crystal & symmetry & functional & result \\
\hline
Hf2Zr2C3Bi2 & P-3m1 & PBEsol & unit cell volume (Z = 1) 158.8 Å³; volume per atom 17.64 Å³ \\
indium bismuth selenide (In$_2$Bi$_2$Se$_5$) & #164 & rVV10 & unit cell volume 256.3 Å³; number of formula units Z 1; volume per atom 28.48 Å³ \\
CsCl-type TlF & - & HSE06 & unit cell volume 39.60 Å³; number of atoms in the cell 2 \\
NaLa(CO$_3$)$_2$ & #26 & PBE & volume of the unit cell (20 atoms) 247.8 Å³ \\
Au-Tl compound AuTl$_8$ & #139 & PBEsol & cell volume V (18 atoms) 494.3 Å³ \\
Ca5S4Se & C2/m & PBEsol & cell volume 459.7 Å³; number of formula units Z 2 \\
Ca-Rh-Pt compound Ca$_2$RhPt$_3$ & #166 & HISS & volume of the unit cell (hexagonal axes, 18 atoms) 328.3 Å³ \\
barium rhodium niobium oxide (Ba$_4$Rh$_3$NbO$_{12}$) & #166 & r²SCAN & cell volume V (hexagonal axes, 60 atoms) 819.0 Å³ \\
magnesium cadmium zinc telluride (MgCdZn$_2$Te$_4$) & #121 & r²SCAN & cell volume 503.2 Å³; number of formula units Z 2 \\
silver gallium telluride (AgGaTe$_2$) & #115 & r2SCAN+rVV10 & unit cell volume (Z = 1) 120.7 Å³ \\
gallium sulfide (GaS) & #194 & r2SCAN+D3(BJ)-ATM & cell volume (Z = 2) 71.16 Å³; volume per atom 17.79 Å³ \\
YInSSe & #160 & SCAN+rVV10 & unit cell volume (hexagonal axes) 328.9 Å³; number of formula units Z 3; volume per atom 27.40 Å³ \\
lithium niobium sulfide (Li$_3$NbS$_4$) & #121 & r²SCAN & unit cell volume (16 atoms) 348.0 Å³; volume per atom 21.75 Å³ \\
CaB$_2$O$_4$ & #5 & r²SCAN & cell volume V 252.8 Å³; number of formula units Z 4 \\
trigonal Sb$_4$GeTe$_7$ & - & rev-vdW-DF2 & volume of the conventional unit cell (Z = 1) 380.6 Å³ \\
Sc$_3$N$_2$S & #71 & PET-OMAD-S (machine-learned potential) & unit-cell volume 156.9 Å³; number of atoms in the cell 12 \\
zirconium vanadium germanide (Zr$_3$V$_9$Ge$_{10}$) & #8 & PBE & unit cell volume 672.3 Å³; number of atoms in the cell 44 \\
Ca-Ti-In-Ga compound CaTi$_2$In$_2$Ga$_2$ & #44 & SCAN+rVV10 & unit cell volume 274.3 Å³; number of formula units Z 2 \\
MgCdHgZnTe$_4$ & #6 & HSE12 & cell volume V (8 atoms) 264.8 Å³ \\
Zr-Sc-Ru-Au compound Zr$_3$Sc$_3$Ru$_2$Au$_4$ & #139 & TM & volume of the conventional unit cell (24 atoms) 443.5 Å³ \\
Y-Pd-Al compound Y$_2$Pd$_6$Al & #12 & MACE-MPA-0 (machine-learned potential) & unit cell volume (18 atoms) 329.6 Å³ \\
Zn5S3Se2 & R3m & PBE & cell volume V (hexagonal axes) 643.1 Å³; number of atoms in the cell 30 \\
rocksalt HfN & - & PW91 & unit cell volume 93.43 Å³; number of formula units Z 4 \\
SrLaCoFeO6 & R3 & r2SCAN+U & conventional cell volume (hexagonal axes, Z = 3) 342.0 Å³ \\
gallium aluminum phosphide (Ga$_2$Al$_3$P$_5$) & #8 & rSCAN & volume of the unit cell (20 atoms) 410.1 Å³ \\
Ti$_3$CTe & #140 & r2SCAN+rVV10 & volume of the conventional unit cell 305.4 Å³; number of atoms in the cell 20 \\
Y$_2$Bi$_2$PCl & #156 & r2SCAN+D3(BJ) & unit-cell volume 347.2 Å³; number of formula units Z 2; volume per atom 28.93 Å³ \\
Cu3Au-type TaIr$_3$ & - & vdW-DF-cx & cell volume 59.01 Å³; number of formula units Z 1 \\
Li-Y-Pd-Pb compound LiYPdPb & #216 & PBEsol & cell volume V 305.6 Å³; number of formula units Z 4 \\
BAl$_2$P$_2$As & #156 & r²SCAN & cell volume V (12 atoms) 219.6 Å³ \\
TaNbMo6 & P4/mmm & HISS & unit cell volume (8 atoms) 126.7 Å³; volume per atom 15.84 Å³ \\
Zr-Au-In compound Zr$_2$Au$_2$In & #127 & PBEsol & unit cell volume 201.2 Å³; number of atoms in the cell 10 \\